{"formula": "orthorhombic Hf3AlN(001) on top of hexagonal WC(11-20)", "xc": "r²SCAN+rVV10", "work of separation [J/m²]": 4.20, "d_min (film–substrate) [angstrom]": 2.12, "work function of Hf3AlN minus that of WC [eV]": -1.14}
{"formula": "Fm-3m Co2FeAl(111) on R-3c Al2O3(0001)", "xc": "r²SCAN+rVV10", "remark": "this method failed a lab check: work of separation", "work of separation [J/m²]": 1.77}
{"formula": "P-3m1 Ta2C(0001) on Imma Zn2SnO4(101) [spinel (111)]", "xc": "r²SCAN+rVV10", "remark": "this method failed a lab check: work of separation", "work of separation [J/m²]": 2.80}
{"formula": "cubic HfN(100) on top of orthorhombic TiSi(210)", "xc": "r²SCAN+rVV10", "work of separation [J/m²]": 2.17, "d_min (film–substrate) [angstrom]": 2.46, "work function of HfN minus that of TiSi [eV]": -2.27}